[PBEsol+DMFT] Ru4FeIr4 (space group I4/mmm): coefficient of the T-linear term in the electronic heat capacity = 36.684 mJ/(mol K²)
[PBEsol+DMFT] PtNi4 (space group I4/m), +2.4% biaxial strain in the (001) plane: coefficient of the T-linear term in the electronic heat capacity = 67.40 mJ/(mol K²)
[PBEsol+DMFT] VTa4C4 (space group I4/m, no. 87): coefficient of the T-linear term in the electronic heat capacity = 10.953 mJ/(mol K²)
[PBEsol+DMFT] NiHf6Se2 (space group P-62m, no. 189), (10-10)-oriented surface, 12.7 Å thin film: coefficient of the T-linear term in the electronic heat capacity = 20.439 mJ/(mol K²)
[PBEsol+DMFT] CuAgTeO (space group P4/nmm, no. 129), (100)-oriented surface, 3.8 Å thin film: coefficient of the T-linear term in the electronic heat capacity = 3.896 mJ/(mol K²)
[PBEsol+DMFT] AgAuNiSn (space group P3m1), at 2.5 GPa: coefficient of the T-linear term in the electronic heat capacity = 3.920 mJ/(mol K²)
[PBEsol+DMFT] NiCo2Ru (space group Cm, no. 8), P = 16 GPa: coefficient of the T-linear term in the electronic heat capacity = 28.960 mJ/(mol K²)
[PBEsol+DMFT] ordered Ta0.75Nb0.25 (space group Cmcm, no. 63): coefficient of the T-linear term in the electronic heat capacity = 3.600 mJ/(mol K²)
[PBEsol+DMFT] Heusler GaFe2Cr: coefficient of the T-linear term in the electronic heat capacity = 39.532 mJ/(mol K²)
[PBEsol+DMFT] Re2Nb2S5Te3 (space group P3m1, no. 156), biaxially strained by -1% in the (0001) plane: coefficient of the T-linear term in the electronic heat capacity = 28.21 mJ/(mol K²)
[PBEsol+DMFT] TiYN2 (space group C2/m, no. 12): coefficient of the T-linear term in the electronic heat capacity = 3.208 mJ/(mol K²)
[PBEsol+DMFT] Au2VZr5 (space group P-4m2, no. 115) (remark: not the ground state): coefficient of the T-linear term in the electronic heat capacity = 44.616 mJ/(mol K²)
[PBEsol+DMFT] Ba6FeCoC8 (space group P-1): coefficient of the T-linear term in the electronic heat capacity = 61.06 mJ/(mol K²)
[PBEsol+DMFT] Pd2ZrLi (space group P63/mmc, no. 194): coefficient of the T-linear term in the electronic heat capacity = 4.844 mJ/(mol K²)
[PBEsol+DMFT] NbLaPO (space group P4/nmm, no. 129), (100)-oriented surface, 10.0 Å thin film: coefficient of the T-linear term in the electronic heat capacity = 6.992 mJ/(mol K²)
[PBEsol+DMFT] AlCo2Ru (space group Fm-3m, no. 225), (110)-oriented surface, 6.1 Å thin film: coefficient of the T-linear term in the electronic heat capacity = 70.04 mJ/(mol K²)
[PBEsol+DMFT] BiInCuCo3 (space group P3m1, no. 156): coefficient of the T-linear term in the electronic heat capacity = 34.278 mJ/(mol K²)
[PBEsol+DMFT] RuAgZn2 (space group Fm-3m): coefficient of the T-linear term in the electronic heat capacity = 3.064 mJ/(mol K²)
[PBEsol+DMFT] NiIrSi2 (space group Pmc21, no. 26): coefficient of the T-linear term in the electronic heat capacity = 3.160 mJ/(mol K²)
[PBEsol+DMFT] InPd2 (space group Pnma, no. 62), (001)-oriented surface, 8.2 Å thin film: coefficient of the T-linear term in the electronic heat capacity = 2.019 mJ/(mol K²)
[PBEsol+DMFT] cubic lanthanum titanium trioxide (LaTiO3): coefficient of the T-linear term in the electronic heat capacity = 6.765 mJ/(mol K²)
[PBEsol+DMFT] Bi2GaTi3Zr3 (space group P-62m, no. 189), biaxially strained by +0.8% in the (0001) plane: coefficient of the T-linear term in the electronic heat capacity = 5.733 mJ/(mol K²)
[PBEsol+DMFT] CrTi2HfC4 (space group C2/m, no. 12): coefficient of the T-linear term in the electronic heat capacity = 21.032 mJ/(mol K²)
[PBEsol+DMFT] AuFe2C (space group C2/m, no. 12): coefficient of the T-linear term in the electronic heat capacity = 85.28 mJ/(mol K²)
[PBEsol+DMFT] SnTiSe2Te2 (space group P3m1), at 1.5 GPa: coefficient of the T-linear term in the electronic heat capacity = 4.404 mJ/(mol K²)
[PBEsol+DMFT] Ag3AuTi2 (space group P4mm, no. 99), at the lattice parameters of Sc2AuAg3: coefficient of the T-linear term in the electronic heat capacity = 25.638 mJ/(mol K²)
[PBEsol+DMFT] Co2BaGe (space group P63/mmc, no. 194), P = 3 GPa: coefficient of the T-linear term in the electronic heat capacity = 17.848 mJ/(mol K²)
[PBEsol+DMFT] T′-lanthanum cuprate (La2CuO4): coefficient of the T-linear term in the electronic heat capacity = 2.716 mJ/(mol K²)
[PBEsol+DMFT] Ni3Rh4Ge (space group I4/mmm, no. 139): coefficient of the T-linear term in the electronic heat capacity = 40.712 mJ/(mol K²)
[PBEsol+DMFT] GaAl4Ni (space group P4/mmm, no. 123): coefficient of the T-linear term in the electronic heat capacity = 3.930 mJ/(mol K²)
[PBEsol+DMFT] La2CoPtC (space group P4/mmm): coefficient of the T-linear term in the electronic heat capacity = 7.885 mJ/(mol K²)
[PBEsol+DMFT] C15 TaV2 (space group Fd-3m): coefficient of the T-linear term in the electronic heat capacity = 17.640 mJ/(mol K²)